compound  space group  case  theory  theoretical minimum vertical gap of the isolated monolayer minus its band gap [eV]  IP of the freestanding monolayer [eV]  work function difference ΔΦ between the two faces of a free-standing layer [eV]  theoretical band gap increase from bulk to freestanding monolayer [eV]  net magnetic moment per unit area of a freestanding monolayer [μB per nm²]
MoO₃-II  No. 11  orbitals: Mo O  r2SCAN+rVV10  0.90  8.86  0.00  -0.11  0
ZnSb2Te4  R-3m  -  r2SCAN+rVV10  0.33  4.735  0.00  0.42  0